Computed values

formula  symmetry  method  remark  result
Sr2PdO4  Cmmm  hybrid DFT (HSE06)  -  cell volume (Z = 2) 230.9 Å³; volume per atom 16.49 Å³
Hf2Zr3Co2  C2/m  DFT (r2SCAN)  -  volume of the conventional unit cell (14 atoms) 269.1 Å³
Sr2ZrMnO6  Fm-3m  DFT-PBEsol  not the ground state  unit cell volume (40 atoms) 488.1 Å³
zirconium diphosphide (ZrP2)  C2/m  DFT (r2SCAN)  -  volume of the unit cell 215.5 Å³; number of formula units Z 4; volume per atom 17.96 Å³
Cr2GeC MAX phase  P63/mmc  r2SCAN, at 300 K with vibrations  -  unit cell volume 96.48 Å³; number of atoms in the cell 8; volume per atom 12.06 Å³
CaRuNiSi2  I-4m2  DFT (LDA)  -  conventional cell volume 153.1 Å³; number of formula units Z 2; volume per atom 15.31 Å³
1T-Gd2CCl2  P-3m1  LDA+U  -  unit cell volume 107.0 Å³; number of atoms in the cell 5
WRuNi2  P4/mmm  HSEsol  -  unit-cell volume 48.29 Å³; number of formula units Z 1